Zr12IrIn3 (P4/mmm) was studied in r²SCAN, where its plasma frequency equals 2.50 eV, its rms Fermi velocity equals 2.37 ×10⁵ m/s, its resistivity times mean free path equals 20.6 ×10⁻¹⁶ Ω m², its lowest plasma frequency equals 2.10 eV, its highest plasma frequency equals 2.67 eV and its resistivity times mean free path along best axis equals 17.9 ×10⁻¹⁶ Ω m².

Within r²SCAN, Sr2Ag3In4Al (No. 115) is found to have a plasma frequency of 5.20 eV, a rms Fermi velocity of 7.87 ×10⁵ m/s, a resistivity times mean free path of 14.7 ×10⁻¹⁶ Ω m², a lowest plasma frequency of 4.21 eV, a highest plasma frequency of 5.63 eV and a resistivity times mean free path along best axis of 12.3 ×10⁻¹⁶ Ω m².

Within r²SCAN, FePd4Ag (No. 47) is found to have a plasma frequency of 5.36 eV, a rms Fermi velocity of 5.77 ×10⁵ m/s, a resistivity times mean free path of 11.7 ×10⁻¹⁶ Ω m², a lowest plasma frequency of 4.66 eV, a highest plasma frequency of 6.38 eV and a resistivity times mean free path along best axis of 7.62 ×10⁻¹⁶ Ω m².

Within r²SCAN, Ta3V2W4 (No. 164) is found to have a plasma frequency of 6.06 eV, a rms Fermi velocity of 5.10 ×10⁵ m/s, a resistivity times mean free path of 7.53 ×10⁻¹⁶ Ω m², a lowest plasma frequency of 5.47 eV, a highest plasma frequency of 6.34 eV and a resistivity times mean free path along best axis of 6.99 ×10⁻¹⁶ Ω m².

Within r²SCAN, Ca2CuAl7 (No. 115) is found to have a plasma frequency of 4.25 eV, a rms Fermi velocity of 8.13 ×10⁵ m/s, a resistivity times mean free path of 23.2 ×10⁻¹⁶ Ω m², a lowest plasma frequency of 1.71 eV, a highest plasma frequency of 5.07 eV and a resistivity times mean free path along best axis of 16.7 ×10⁻¹⁶ Ω m².

Within r²SCAN, Ba2PtGa3 (Fmmm) is found to have a plasma frequency of 3.53 eV, a rms Fermi velocity of 4.84 ×10⁵ m/s, a resistivity times mean free path of 22.0 ×10⁻¹⁶ Ω m², a lowest plasma frequency of 1.61 eV, a highest plasma frequency of 4.27 eV and a resistivity times mean free path along best axis of 15.8 ×10⁻¹⁶ Ω m².

Pb2Sb2O7 (No. 227) was studied in r²SCAN, where its plasma frequency equals 1.62 eV, its rms Fermi velocity equals 1.65 ×10⁵ m/s, its resistivity times mean free path equals 74.5 ×10⁻¹⁶ Ω m² and its spin polarisation of current equals 6 %.

PtCu7 (No. 225) was studied in r²SCAN, where its plasma frequency equals 6.20 eV, its rms Fermi velocity equals 8.46 ×10⁵ m/s and its resistivity times mean free path equals 11.3 ×10⁻¹⁶ Ω m².

Li6CeU2N6 (No. 147) was studied in r²SCAN, where its plasma frequency equals 1.29 eV, its rms Fermi velocity equals 1.45 ×10⁵ m/s, its resistivity times mean free path equals 46.7 ×10⁻¹⁶ Ω m², its lowest plasma frequency equals 0.61 eV, its highest plasma frequency equals 1.53 eV and its resistivity times mean free path along best axis equals 33.2 ×10⁻¹⁶ Ω m².

Cs3AgCa2Cl9 (No. 164) was studied in r2SCAN+rVV10, where its plasma frequency equals 0.45 eV, its rms Fermi velocity equals 0.64 ×10⁵ m/s, its resistivity times mean free path equals 170 ×10⁻¹⁶ Ω m², its lowest plasma frequency equals 0.21 eV, its highest plasma frequency equals 0.53 eV and its resistivity times mean free path along best axis equals 126 ×10⁻¹⁶ Ω m².

Within r²SCAN, ScHfPd2 (No. 225) is found to have a plasma frequency of 6.10 eV, a rms Fermi velocity of 5.63 ×10⁵ m/s and a resistivity times mean free path of 7.86 ×10⁻¹⁶ Ω m².

Pd3PtCu3 (R-3) was studied in r²SCAN, where its plasma frequency equals 3.64 eV, its rms Fermi velocity equals 2.79 ×10⁵ m/s, its resistivity times mean free path equals 13.2 ×10⁻¹⁶ Ω m², its lowest plasma frequency equals 3.32 eV, its highest plasma frequency equals 4.20 eV and its resistivity times mean free path along best axis equals 9.97 ×10⁻¹⁶ Ω m².

La5Ru2Ag (No. 140) was studied in r²SCAN, where its plasma frequency equals 2.58 eV, its rms Fermi velocity equals 3.10 ×10⁵ m/s, its resistivity times mean free path equals 24.6 ×10⁻¹⁶ Ω m², its lowest plasma frequency equals 2.47 eV, its highest plasma frequency equals 2.78 eV and its resistivity times mean free path along best axis equals 22.3 ×10⁻¹⁶ Ω m².

CaAgZnSn2 (No. 119) was studied in r²SCAN, where its plasma frequency equals 4.59 eV, its rms Fermi velocity equals 9.92 ×10⁵ m/s, its resistivity times mean free path equals 23.7 ×10⁻¹⁶ Ω m², its lowest plasma frequency equals 3.87 eV, its highest plasma frequency equals 4.92 eV and its resistivity times mean free path along best axis equals 21.1 ×10⁻¹⁶ Ω m².

Within r²SCAN, HfPd7As2 (I4/mmm) is found to have a plasma frequency of 3.75 eV, a rms Fermi velocity of 4.46 ×10⁵ m/s, a resistivity times mean free path of 16.7 ×10⁻¹⁶ Ω m², a lowest plasma frequency of 3.07 eV, a highest plasma frequency of 4.05 eV and a resistivity times mean free path along best axis of 14.0 ×10⁻¹⁶ Ω m².

TiRuIr6 (P4/mmm) was studied in r²SCAN, where its plasma frequency equals 5.68 eV, its rms Fermi velocity equals 4.81 ×10⁵ m/s, its resistivity times mean free path equals 7.77 ×10⁻¹⁶ Ω m², its lowest plasma frequency equals 5.62 eV, its highest plasma frequency equals 5.71 eV and its resistivity times mean free path along best axis equals 7.76 ×10⁻¹⁶ Ω m².

Within r2SCAN+rVV10, SrBi3 (Pm-3m) is found to have a plasma frequency of 6.78 eV, a rms Fermi velocity of 11.6 ×10⁵ m/s and a resistivity times mean free path of 12.9 ×10⁻¹⁶ Ω m².

Within r²SCAN, LuCoSi (Pnma) is found to have a plasma frequency of 2.55 eV, a rms Fermi velocity of 2.62 ×10⁵ m/s, a resistivity times mean free path of 21.0 ×10⁻¹⁶ Ω m², a lowest plasma frequency of 1.69 eV, a highest plasma frequency of 3.39 eV and a resistivity times mean free path along best axis of 11.5 ×10⁻¹⁶ Ω m².

Within r²SCAN, Ba2ZnPtO6 (No. 225) is found to have a plasma frequency of 1.21 eV, a rms Fermi velocity of 1.67 ×10⁵ m/s, a resistivity times mean free path of 62.4 ×10⁻¹⁶ Ω m² and a spin polarisation of current of -100 %.

Within r²SCAN, YMn2Al2C (No. 123) is found to have a plasma frequency of 2.67 eV, a rms Fermi velocity of 3.40 ×10⁵ m/s, a resistivity times mean free path of 25.9 ×10⁻¹⁶ Ω m², a lowest plasma frequency of 2.59 eV, a highest plasma frequency of 2.71 eV and a resistivity times mean free path along best axis of 25.5 ×10⁻¹⁶ Ω m².

Ba2RhPd3As4 (No. 115) was studied in r²SCAN, where its plasma frequency equals 4.05 eV, its rms Fermi velocity equals 4.81 ×10⁵ m/s, its resistivity times mean free path equals 15.7 ×10⁻¹⁶ Ω m², its lowest plasma frequency equals 1.16 eV, its highest plasma frequency equals 4.89 eV and its resistivity times mean free path along best axis equals 10.9 ×10⁻¹⁶ Ω m².

Within r²SCAN, HfNbMnCo (No. 216) is found to have a plasma frequency of 3.72 eV, a rms Fermi velocity of 4.19 ×10⁵ m/s, a resistivity times mean free path of 15.4 ×10⁻¹⁶ Ω m² and a spin polarisation of current of 37 %.

Y3In5 (No. 63) was studied in r²SCAN, where its plasma frequency equals 3.13 eV, its rms Fermi velocity equals 4.59 ×10⁵ m/s, its resistivity times mean free path equals 24.8 ×10⁻¹⁶ Ω m², its lowest plasma frequency equals 2.69 eV, its highest plasma frequency equals 3.39 eV and its resistivity times mean free path along best axis equals 21.7 ×10⁻¹⁶ Ω m².

SrAuGa2Sn (No. 44) was studied in r²SCAN, where its plasma frequency equals 4.69 eV, its rms Fermi velocity equals 8.22 ×10⁵ m/s, its resistivity times mean free path equals 19.2 ×10⁻¹⁶ Ω m², its lowest plasma frequency equals 4.10 eV, its highest plasma frequency equals 5.43 eV and its resistivity times mean free path along best axis equals 14.7 ×10⁻¹⁶ Ω m².

Within r²SCAN, CaAu (No. 62) is found to have a plasma frequency of 4.09 eV, a rms Fermi velocity of 5.84 ×10⁵ m/s, a resistivity times mean free path of 18.4 ×10⁻¹⁶ Ω m², a lowest plasma frequency of 3.43 eV, a highest plasma frequency of 4.55 eV and a resistivity times mean free path along best axis of 15.1 ×10⁻¹⁶ Ω m².

Au2AgGa (No. 14) was studied in r²SCAN, where its plasma frequency equals 5.72 eV, its rms Fermi velocity equals 8.84 ×10⁵ m/s, its resistivity times mean free path equals 14.1 ×10⁻¹⁶ Ω m², its lowest plasma frequency equals 5.42 eV, its highest plasma frequency equals 5.96 eV and its resistivity times mean free path along best axis equals 13.1 ×10⁻¹⁶ Ω m².

SrLaCuGe3 (No. 69) was studied in r²SCAN, where its plasma frequency equals 2.93 eV, its rms Fermi velocity equals 4.16 ×10⁵ m/s, its resistivity times mean free path equals 25.8 ×10⁻¹⁶ Ω m², its lowest plasma frequency equals 1.94 eV, its highest plasma frequency equals 3.34 eV and its resistivity times mean free path along best axis equals 19.7 ×10⁻¹⁶ Ω m².

YSc4S5 (No. 71) was studied in r²SCAN, where its plasma frequency equals 6.13 eV, its rms Fermi velocity equals 7.20 ×10⁵ m/s, its resistivity times mean free path equals 9.85 ×10⁻¹⁶ Ω m², its lowest plasma frequency equals 5.87 eV, its highest plasma frequency equals 6.42 eV and its resistivity times mean free path along best axis equals 9.04 ×10⁻¹⁶ Ω m².

LaMgCu10 (Pmmm) was studied in r²SCAN, where its plasma frequency equals 4.61 eV, its rms Fermi velocity equals 5.53 ×10⁵ m/s, its resistivity times mean free path equals 13.7 ×10⁻¹⁶ Ω m², its lowest plasma frequency equals 3.93 eV, its highest plasma frequency equals 5.68 eV and its resistivity times mean free path along best axis equals 9.79 ×10⁻¹⁶ Ω m².

Sr6NiAu2 (No. 148) was studied in r²SCAN, where its plasma frequency equals 2.16 eV, its rms Fermi velocity equals 3.52 ×10⁵ m/s, its resistivity times mean free path equals 39.0 ×10⁻¹⁶ Ω m², its lowest plasma frequency equals 2.10 eV, its highest plasma frequency equals 2.27 eV and its resistivity times mean free path along best axis equals 35.9 ×10⁻¹⁶ Ω m².

CoRh5Ir6 (Immm) was studied in r²SCAN, where its plasma frequency equals 4.77 eV, its rms Fermi velocity equals 3.27 ×10⁵ m/s, its resistivity times mean free path equals 7.85 ×10⁻¹⁶ Ω m², its lowest plasma frequency equals 4.38 eV, its highest plasma frequency equals 5.00 eV and its resistivity times mean free path along best axis equals 7.25 ×10⁻¹⁶ Ω m².

Within r²SCAN, Ba2Au5Ga5 (No. 38) is found to have a plasma frequency of 2.97 eV, a rms Fermi velocity of 5.16 ×10⁵ m/s, a resistivity times mean free path of 31.9 ×10⁻¹⁶ Ω m², a lowest plasma frequency of 2.66 eV, a highest plasma frequency of 3.31 eV and a resistivity times mean free path along best axis of 26.4 ×10⁻¹⁶ Ω m².